First-principles data

We ran r²SCAN on WCrRh6 (P-6m2) and found that its principal EFG component Vzz at the W site is -4.12 ×10²¹ V/m², its tungsten electric field gradient (EFG) asymmetry parameter is 0.00, its principal EFG component Vzz at the Cr site is -0.09 ×10²¹ V/m², its chromium electric field gradient (EFG) asymmetry parameter is 0.00, its modulus of the chromium nuclear quadrupole coupling e²Qq/h is 0.311 MHz and its highest NQR transition frequency for Cr is 0.155 MHz.
We ran r²SCAN on Sc4Tc3Ni (Im-3m) and found that its bulk modulus B is 132 GPa.
When Pd12Cu3Ga (P4/mmm) is calculated with r²SCAN, the CIELAB lightness is 85, the a* value is 0.00, the colour coordinate b* is 4 and the C* value in CIELAB color space is 4.
When As_P in MgSiAsP (Cc) (at the defect's most favorable μ limit) is calculated with r2SCAN with HSE06 band edges, the formation energy E_f of the defect with charge 0 for a Fermi level at the top of the valence band is 0.02 eV.
We ran r²SCAN on SrIrPdSi2 (I-4m2) and found that its V/N is 18 Å³/atom.
We ran r²SCAN on SrPtF6 (R-3m) and found that its platinum 5d occupation number per atom is 7.4, its occupied Pt 5d band center relative to the valence band maximum is -3.12 eV, its fluorine 2p occupation number per atom is 5.6 and its occupied F 2p band center relative to the valence band maximum is -3.42 eV.
We ran r²SCAN on TaW3 (Immm) and found that its formation energy is -0.1 eV/atom.
When HgBeSe2 (I-42d) is calculated with r2SCAN + SOC, the intrinsic Seebeck coefficient at 900 K is -474 μV/K.
When HfTiAl (P63/mmc) is calculated with r²SCAN, the Fermi-level DOS projected onto Hf 5d orbitals (per eV per Hf atom) is 0.89, the Fermi-level DOS projected onto Ti 3d orbitals (per eV per Ti atom) is 1.33 and the Fermi-level DOS projected onto Al 3p orbitals (per eV per Al atom) is 0.19.
We ran r²SCAN on TaFeSi (Pnma) and found that its principal EFG component Vzz at the Ta site is -5.76 ×10²¹ V/m², its tantalum electric field gradient (EFG) asymmetry parameter is 0.16, its modulus of the tantalum nuclear quadrupole coupling e²Qq/h is 441 MHz, its highest NQR transition frequency for Ta is 94.3 MHz, its principal EFG component Vzz at the Fe site is -0.70 ×10²¹ V/m² and its iron electric field gradient (EFG) asymmetry parameter is 0.48.
We ran r²SCAN on TiNi9Sn2 (P4/mmm) and found that its unscreened free-carrier plasma energy ħω_p is 2.26 eV, its lowest bare plasma energy over all polarisations is 2.08 eV, its position of the lowest plasmon resonance is 15.88 eV, its plasmonic FOM (−Re ε/Im ε) at 633 nm is 0.33, its solar absorptance of an opaque sample is 35 % and its visible light transmittance of a 10 nm film is 20 %.
When ZnMoN2 (P63/mmc) (at 300 kelvin) is calculated with r²SCAN, the force from third-order IFCs as % of that from second-order IFCs at classical thermal displacements is 11, the 100 × τ_4ph⁻¹/τ_total⁻¹ for heat-carrying modes is 15 and the off-diagonal contribution to lattice thermal conductivity in percent is 1.
We ran r²SCAN on Mg3RhIr2Ga3 (P-62m) (remark: metallic, and in good metals electrons carry most of the heat) and found that its electronic heat conductivity λe at 300 K by the Wiedemann–Franz–Lorenz law is 54 W/m·K, its Pugh ratio (K/G) is 2.34, its speed of longitudinal sound waves is 4.78 km s⁻¹, its speed of sound (transverse waves) is 2.49 km s⁻¹, its Debye velocity is 2.79 km s⁻¹, its Debye temperature is 333 K and its minimum phonon thermal conductivity is 0.88 W/m·K.
When K2CuP3S9 (P21/c) is calculated with r2SCAN+rVV10, the occupied S 3p band center relative to the valence band maximum is -3.11 eV.
When Au5Zn3 (Cmmm) is calculated with r²SCAN, the ε2^inter(0.5 eV) is 96, the ε2^inter(0.75 eV) is 44, the ε2^inter(1 eV) is 23, the ε2^inter(1.25 eV) is 15, the ε2^inter(1.5 eV) is 14 and the ε2^inter(2 eV) is 9.4.
When Ba2Mn2F11 (P32) is calculated with r2SCAN+U (remark: the magnetic order is undecided), the net spin moment is 0.5 μB per atom.
When BaLaIr2Ge2 (P4mm) is calculated with r2SCAN+SOC, the formation energy is -0.7 eV/atom.
We ran r²SCAN on amorphous Ni50Y50 alloy (at.%) (remark: a learned potential made the glass) and found that its material density is 6.03 g/cm³.
We ran LDA on NbGa (Cmcm) and found that its density of states within about 0.2 eV of the Fermi energy is 0.271 states/eV per atom and its ⟨vF⟩ is 4.481 10⁵ m/s.
When Gd2Rh3Al (R-3m) is calculated with rVV10+U, the density of states within about 0.2 eV of the Fermi energy is 0.470 states/eV per atom, the spin polarization P close to the Fermi level is 12.69 % and the largest local magnetic moment (spin contribution) is 7.138 Bohr magnetons.
We ran r²SCAN on Ba3ScNp2O9 (Cm) and found that its formation energy is -3.4 eV/atom.
When Y2InAs (R-3m) is calculated with r2SCAN+rVV10, the principal EFG component Vzz at the Y site is 0.87 ×10²¹ V/m², the yttrium electric field gradient (EFG) asymmetry parameter is 0.00, the principal EFG component Vzz at the In site is -26.7 ×10²¹ V/m², the indium electric field gradient (EFG) asymmetry parameter is 0.00, the modulus of the indium nuclear quadrupole coupling e²Qq/h is 498 MHz and the highest NQR transition frequency for In is 83.0 MHz.
We ran r²SCAN on Ca3Pd2Au (P4/mmm) and found that its free-carrier plasma frequency is 5.05 eV, its square root of the mean-square Fermi velocity is 7.90 ×10⁵ m/s, its resistivity–mean free path product (ρλ) is 17.5 ×10⁻¹⁶ Ω m², its smallest principal plasma frequency is 4.79 eV, its largest principal plasma frequency is 5.17 eV and its figure of merit ρλ along the optimal transport axis is 16.0 ×10⁻¹⁶ Ω m².
We ran r2SCAN with HSE06 band edges on Mg_Na in KNa2YSi6O15 (Imma) (at the defect's most favorable μ limit) (remark: further charges may be stable) and found that its defect formation enthalpy with the Fermi energy at midgap is -0.72 eV.
When ordered Ba2Mg0.5Zn0.5 (P4/mmm) is calculated with HSE, the lowest q = 0 optical phonon frequency ν_opt (minus sign if imaginary) is 25.64 cm⁻¹.
When La4FeGa3O12 (P-1) is calculated with r2SCAN+U shifted to the HSE06 gap, the static index of refraction (electronic only) is 2.10, the high-frequency relative permittivity is 4.40, the refractive index at 589 nm is 2.14, the zero-frequency electronic birefringence Δn(0) is 0.031, the refractive-index anisotropy at 589 nm is 0.033 and the Abbe's number is 34.
When TiPt8 on Ge(001) is calculated with r²SCAN, the energy per unit interface area is -0.59 J/m2.
When dicobalt boride (Co2B) (I4/mcm) is calculated with RPBE, the net spin moment is 0.8 μB per atom. Experimentally, Co2B (I4/mcm) has a saturation moment per atom of 0.507 μB (Al2Cu type, bulk magnetic measurements).
When CuGaTeSe(110) surface (I212121) (terminated by CuGaTe2 over CuGaSe2, from the bulk band edges) is calculated with HSE, the surface electron affinity (EA) is 4.1 eV.
We ran r2SCAN+U on Sr2MgFeO6 (Fm-3m) and found that its density of states at the Fermi energy is 0.26 per eV per atom.
We ran r2SCAN+D3(BJ) on Sb4O2S2TeSe (Cm) (uniaxial ε_[010] = +2%, ε⊥ = 0) and found that its lowest q = 0 optical phonon frequency ν_opt (minus sign if imaginary) is -25.30 cm⁻¹.
We ran r²SCAN on Sr2MnRh4Sb3 (P-4m2) and found that its density of states at the Fermi energy is 0.53 per eV per atom.